formula & symmetry & functional & remark & result \\
\hline
rhombohedral B$_{12}$Ni$_{3}$S$_{8}$ & R$\bar{3}$m, no. 166 & r2SCAN & - & conventional cell volume (hexagonal axes, Z = 3) 850.8 Å³ \\
Cs4MoS4 & P-43m & MACE-MPA-0 (machine-learned potential) & - & conventional cell volume 360.1 Å³; number of formula units Z 1 \\
hexagonal S$_{3}$Tm$_{2}$ & P6$_{3}$/mcm, no. 193 & r2SCAN & - & conventional cell volume (10 atoms) 269.9 Å³ \\
cubic GdIr$_{6}$Ta & Fm$\bar{3}$m, no. 225 & PBE & - & conventional cell volume (32 atoms) 507.5 Å³ \\
hexagonal-diamond Ge & P63/mmc & AM05 & - & conventional cell volume 92.82 Å³; number of atoms in the cell 4 \\
orthorhombic Ir$_{4}$MnMo$_{3}$ & Cmmm, no. 65 & r2SCAN & doubtful & conventional cell volume (16 atoms) 233.3 Å³ \\
triclinic Al$_{3}$As$_{2}$BeLiS$_{8}$Zn$_{5}$ & P1, no. 1 & r2SCAN & - & conventional cell volume (Z = 1) 393.4 Å³ \\
1T-PtSe$_{2}$ & - & PBE+D3(BJ) & - & conventional cell volume 59.34 Å³; number of formula units Z 1 \\